Simulation summary

CdTe co-doped with 10^19.8 cm⁻³ P and 10^17.5 cm⁻³ S and grown at 1000 °C with an anion share of 0.2 / VASP (PBEsol) / log10 hole carrier concentration (cm-3) 19.80 / acceptor ionisation energy 0.0498 eV / log10 of the compensating charge density in cm⁻³ 17.77 / supersaturation of the dopant 0.0285 eV
GaSb grown at 450 °C (anion share 0.83) with Cd at a doping level of 10^19.81 cm⁻³ / VASP (PBEsol with hybrid band edges) / log10 hole carrier concentration (cm-3) 19.81 / log10 of the compensating charge density in cm⁻³ 15.61 / supersaturation of the dopant 0.102 eV